r2SCAN+rVV10 run on Y₈GaTe₄S₃ (space group R3̄m, No. 166) finished: interband contribution to ε_2 at 0.5 eV = 44, interband contribution to ε_2 at 0.75 eV = 19, interband contribution to ε_2 at 1 eV = 10, interband contribution to ε_2 at 1.25 eV = 8.6, interband contribution to ε_2 at 1.5 eV = 13, interband contribution to ε_2 at 2 eV = 7.9
r²SCAN run on MoCrSi4 (space group C2/m) finished: interband contribution to ε_2 at 3 eV = 20, interband contribution to ε_2 at 5 eV = 24
r²SCAN run on CrNbN (space group P4/nmm, No. 129) finished: interband contribution to ε_2 at 0.5 eV = 34, interband contribution to ε_2 at 0.75 eV = 25, interband contribution to ε_2 at 1 eV = 16, interband contribution to ε_2 at 1.25 eV = 16, interband contribution to ε_2 at 1.5 eV = 14, interband contribution to ε_2 at 2 eV = 18
r²SCAN run on YCu4Ga8 (space group I4/mmm) finished: interband contribution to ε_2 at 0.5 eV = 108, interband contribution to ε_2 at 0.75 eV = 63, interband contribution to ε_2 at 1 eV = 54, interband contribution to ε_2 at 1.25 eV = 51, interband contribution to ε_2 at 1.5 eV = 55, interband contribution to ε_2 at 2 eV = 37